| formula | symmetry | theory | result |
|---|---|---|---|
| tetragonal beryllium selenide | P4$_{2}$/mnm | PET-MAD-S 1.6 (machine-learned potential) | unit cell volume 143.9 Å³; number of formula units Z 4; volume per atom 17.98 Å³ |
| monoclinic Mg$_{3}$S$_{2}$Se | C2/c | DFT (r2SCAN) | unit cell volume 443.3 Å³; number of atoms in the cell 24 |
| rhombohedral Br$_{3}$GeLi | R3c | DFT (r2SCAN) | unit cell volume (hexagonal axes) 879.0 Å³; number of atoms in the cell 30 |
| monoclinic tantalum oxynitride | P2$_{1}$/m | DFT (r2SCAN) | unit cell volume (Z = 2) 64.74 Å³ |